Computed values

Formula, Space group, Theory, Remark, Result
Na₃AsS₄, I4̄3m, r²SCANh, -, cell volume V (16 atoms) 346.7 Å³
MgZrNi2In, Cmmm, PET-OMat-S (machine-learned potential), -, cell volume V (Z = 4) 339.9 Å³
KIBr₂, P6₃/mmc, HISS, -, cell volume V 392.9 Å³; number of atoms in the cell 8
RhNi₂Y₃Sb₃, Imm2, GGA-PBEsol, -, cell volume V 383.0 Å³; number of atoms in the cell 18
BiHfMg, P4/nmm, HISS, -, cell volume V (Z = 2) 142.7 Å³
Zn₂CuNi₂La, Cmmm, GGA-PBEsol, -, cell volume V (12 atoms) 183.6 Å³
NiAlCrO4, P21, r²SCAN+U, -, cell volume V (Z = 4) 276.1 Å³
TiNb2Cd, P4mm, r²SCAN+rVV10, -, cell volume V (Z = 1) 72.56 Å³; volume per atom 18.14 Å³
In₈Zn, I4/mmm, r2SCAN meta-GGA, -, cell volume V 449.1 Å³; number of formula units Z 2; volume per atom 24.95 Å³
RuNiPtSi₆, Imm2, revPBE, -, cell volume V (Z = 2) 273.4 Å³
WHf, P2₁/m, LAK, -, cell volume V (Z = 2) 76.95 Å³
1T-PdS₂, -, r2SCAN meta-GGA, -, cell volume V 59.37 Å³; number of formula units Z 1
Sn₂ZrSe₆, C2/m, optB88-vdW, -, cell volume V 490.3 Å³; number of atoms in the cell 18
Al₄Pd₃CoSr₂, P4̄m2, r2SCAN meta-GGA, doubtful, cell volume V (10 atoms) 198.2 Å³; volume per atom 19.82 Å³
HfSiGe₂O₈, C2/m, r2SCAN meta-GGA, -, cell volume V 231.3 Å³; number of atoms in the cell 24
Be₂CdCaF₈, I4̄m2, r2SCAN meta-GGA, -, cell volume V 285.1 Å³; number of formula units Z 2; volume per atom 11.88 Å³
Co₃SrB₂, P6/mmm, r2SCAN meta-GGA, -, cell volume V (Z = 1) 66.72 Å³
cubic SrSi₂, -, r2SCAN meta-GGA, -, cell volume V (12 atoms) 280.2 Å³; volume per atom 23.35 Å³
GaIn₃P₄, P4̄3m, MACE-MPA-0+D3(BJ) (machine-learned potential), -, cell volume V 195.8 Å³; number of atoms in the cell 8
Ga₂AlInP₃Sb, Pm, PET-OMAD-S (machine-learned potential), -, cell volume V 375.9 Å³; number of formula units Z 2
VW₃C₂Si₂, P3m1, MS0, -, cell volume V 98.78 Å³; number of formula units Z 1
Ni8As2P, C2/m, MACE-MPA-0 (machine-learned potential), -, cell volume V 257.6 Å³; number of formula units Z 2; volume per atom 11.71 Å³
SnZnSe, P3m1, DFT-LDA, -, cell volume V (Z = 1) 62.98 Å³; volume per atom 20.99 Å³
NbCu2, P6/mmm, MS-PBEl, -, cell volume V (Z = 1) 40.48 Å³; volume per atom 13.49 Å³